Calculated properties

* Cu₂LiF₆ in P321: DFT (PBEsol) net spin moment 0.11 μB per atom
* C16H11BrO2 in P-1: r2SCAN+rVV10 distance to the convex hull 206 meV/atom, cohesive energy per atom 5.31 eV atom⁻¹, ρ_calc 1.73 g/cm³
* glassy Ge₀.₃Si₀.₀₈Te₀.₄₆₅Se₀.₁₅₅: a learned potential volumetric mass density 4.795 g/cm³, atomic number density 30.200 atoms/nm³, ⟨CN⟩ 2.803
* rhombohedral LaCuO₂ (011̄2) covered by hexagonal MgTe (101̄0): r2SCAN+rVV10 work of separation W_sep 0.68 J/m², shortest distance across the interface 1.96 Å, interface dipole potential 1.50 eV